At the r2SCAN meta-GGA level, Ti4CNS2 in P-3m1 shows a computed band gap of 0.0 eV.

According to HSE06 hybrid DFT, KLiPdF5 in C2/c has a computed band gap of 2.5 eV.

According to GW (G₀W₀@r2SCAN), trirutile Al2TeO6 has a computed band gap of 5.3 eV.

At the HSE06 hybrid DFT level, BiMoO4 in Pnc2 shows a computed band gap of 1.3 eV.

At the r2SCAN meta-GGA level, KCuF5 in Imma shows a computed band gap of 0.9 eV.

According to HSE06 hybrid DFT, K3Na6SbAs2O12 in I222 (on the lattice of Rb3Na6SbAs2O12) has a computed band gap of 4.7 eV.

At the r2SCAN meta-GGA level, Ti4Ta2Nb2Mo in P-1 shows a computed band gap of 0.0 eV.

According to DFT-LDA, the (100) surface of ZrTiSi2 in Pmn21 (5.6 Å film) has a computed band gap of 0.0 eV.

According to GGA-PBEsol, ScAlGe in C2/m has a computed band gap of 0.0 eV.

At the HSE06 hybrid DFT level, Cs3OsN3 in P63/m shows a computed band gap of 3.2 eV.

According to HSE06 hybrid DFT, C4H10BrNO in P21/c has a computed band gap of 6.2 eV.

According to GW (G₀W₀@HSE06), Al4CO4 in I-4 has a computed band gap of 5.8 eV.

According to HSE06 hybrid DFT, CrZrO4 in P1 has a computed band gap of 2.4 eV.

According to HSE06 hybrid DFT, AgInSn in Amm2 has a computed band gap of 0.0 eV.

At the HSE06 hybrid DFT level, RbLiCoBr4 in P21/m shows a computed band gap of 3.9 eV.

According to HISS, SnZn4Se4Te in R3m has a computed band gap of 1.8 eV.

At the HSE06 hybrid DFT level, K2CaSi4 in Pmmn shows a computed band gap of 2.0 eV.

At the HSE06 hybrid DFT level, LaFeZr2N4 in Cmcm shows a computed band gap of 0.0 eV.

According to r2SCAN+U, Sr3Mn2UO9 in P-3m1 has a computed band gap of 0.0 eV.

At the HSE06 hybrid DFT level, Bi2Cu2HfO4Se2 in I4/mmm shows a computed band gap of 1.2 eV.

At the HSE06 hybrid DFT level, TlAgCd2Te4 in Pmn21 shows a computed band gap of 0.8 eV.

According to HSE06 hybrid DFT, Sc4CSe2S in P2/m has a computed band gap of 0.0 eV.

According to HSE06 hybrid DFT, CsNbTeO6 in P312 has a computed band gap of 3.5 eV.

At the evGW0@PBEsol level, Cu4Zn2Si2Se5S3 in P1 shows a computed band gap of 1.8 eV.